DFT results

Calculations on sulvanite-type Cu₃NbTe₄ with HSE06 yield a theoretical minimum direct band gap of 2.01 eV, a theoretical SOC-corrected band gap of 1.40 eV and a theoretical direct band gap with SOC of 2.00 eV.
Calculations on rubidium hexacyanocobaltate(III) in P2₁/c with r2SCAN yield an occupation n_4p per Rb atom of 6.0, a centroid of the occupied Rb 4p PDOS (E_VBM = 0) of -8.37 eV, an occupation n_3d per Co atom of 7.6, a centroid of the occupied Co 3d PDOS (E_VBM = 0) of -1.49 eV, an occupation n_2p per C atom of 2.5 and a centroid of the occupied C 2p PDOS (E_VBM = 0) of -2.70 eV.
Calculations on yttrium hafnate pyrochlore with HSE06 yield a crystal density of 7.53 g/cm^3 and a formation energy with respect to competing phases of 38 meV atom⁻¹.
With r2SCAN, we obtain for LaCo₂In in Pmma an In NQCC (absolute value) of 75.0 MHz and an In NQR frequency ν_NQR (highest line) of 12.5 MHz.
Calculations on Zr₃Si₂ in P4/mbm with r2SCAN yield an occupation n_4d per Zr atom of 3.2, an E_F-referenced center of mass of the occupied Zr 4d partial DOS of -1.72 eV, an occupation n_3p per Si atom of 3.0 and an E_F-referenced center of mass of the occupied Si 3p partial DOS of -2.92 eV.
Calculations on Rb₄PbCu₃F₁₂ in Im3̄m with r2SCAN+U yield a theoretical E_gap of 1.97 eV.
Calculations on Hf₂Co₃Ni₄ in Fmmm with r2SCAN yield a theoretical SOC-corrected band gap of 0.00 eV.
Calculations on CaMgAu in P4/nmm with r2SCAN yield a shortest Mg–Au bond length of 2.79 Å and a shortest Ca–Au bond length of 3.16 Å.
With LDA, we obtain for Zn₂SnS₄ in I4̄ (remark: without LO-TO splitting) a highest Γ-point phonon frequency of 359 cm-1.
Calculations on Y2RuRh in P4/mmm with r2SCAN yield an average volume per atom of 19.7 Å³ per atom.
With r2SCAN, we obtain for Ni₁₄SnSb in P4/mmm an average volume per atom of 11.6 Å³ per atom.
With HSE06 with spin–orbit coupling, we obtain for n-type carriers in Zn₂SnF₆ in P3̄1m a maximum PF/τ at 300 K of 3.1 ×10¹⁰ W/(m K² s), a maximum PF/τ at 600 K of 14 ×10¹⁰ W/(m K² s) and a maximum PF/τ at 900 K of 26 ×10¹⁰ W/(m K² s).
Calculations on interstitial Ca diffusion in diamond-cubic germanium (+2 charge state) with HSE06 yield an E_m (3D) of 1.46 eV.
Calculations on Ba₃Co(CN)₃ in P6₃/m with r2SCAN+rVV10 yield a crystal density of 4.50 g/cm^3, a formation energy with respect to competing phases of -124 meV atom⁻¹ and a cohesive energy of the solid of 5.68 eV atom⁻¹.
Calculations on C₁₄H₁₂CoF₂O₆ in P2₁/c with r2SCAN+rVV10 yield an energy above the convex hull of 206 meV atom⁻¹, a cohesive energy of the solid of 5.11 eV atom⁻¹ and a crystal density of 1.83 g/cm^3.
Calculations on cubic Gd₂Sn₂O₇(110)/cubic TiPtGe(110) with r2SCAN+rVV10 yield a work of interfacial separation of 1.80 J/m2, a minimum atom–atom distance between film and substrate of 1.84 Å and an interface dipole potential of -0.85 eV.